trigonal In₂HfF₆ (P3̄m1) / HSE06 / computed least direct gap 4.50 eV / computed band gap with spin-orbit coupling 3.88 eV / computed least direct gap with spin-orbit coupling 4.49 eV
monoclinic Cs₃Rb₂AtO₆ (C2/m) / r2SCAN / computed least direct gap 1.59 eV / computed band gap with spin-orbit coupling 1.61 eV / computed least direct gap with spin-orbit coupling 1.62 eV
monoclinic EuCl₃·6H₂O (P2/c) / r2SCAN+rVV10 / computed least direct gap 0.65 eV
NiFe2Cl8 (C2/m) / HSE06 / computed least direct gap 3.34 eV
trigonal Cs₃Mg₂SnCl₉ (P3̄m1) / HSE06 / computed least direct gap 4.45 eV / computed band gap with spin-orbit coupling 3.93 eV / computed least direct gap with spin-orbit coupling 4.39 eV
rhombohedral BiInTe₂ (R3m) / HSE06 / computed least direct gap 0.34 eV / computed band gap with spin-orbit coupling 0.00 eV
orthorhombic Tl₃Br₂Cl (Immm) / HSE06 / computed least direct gap 2.79 eV / computed band gap with spin-orbit coupling 2.56 eV / computed least direct gap with spin-orbit coupling 2.56 eV
Hg2SO4 (P2/c) / r2SCAN0 / computed least direct gap 5.08 eV
Rb2KTlCl4 (P2/m) / HSE06 / computed least direct gap 5.10 eV / computed band gap with spin-orbit coupling 4.79 eV / computed least direct gap with spin-orbit coupling 4.86 eV
monoclinic Na₂Si₂O₅·10H₂O (C2) / HSE06 / computed least direct gap 6.44 eV
tetragonal Zn₂GeSiN₄ (I4̄) / GW (G0W0 from r2SCAN) / computed least direct gap 4.28 eV / quasiparticle weight at valence top 0.79 / quasiparticle weight at conduction bottom 0.82 / computed band gap with spin-orbit coupling 4.28 eV / computed least direct gap with spin-orbit coupling 4.28 eV
monoclinic LaPtF₇ (P2₁/c) / HSE06 / computed least direct gap 4.81 eV / computed band gap with spin-orbit coupling 4.58 eV / computed least direct gap with spin-orbit coupling 4.58 eV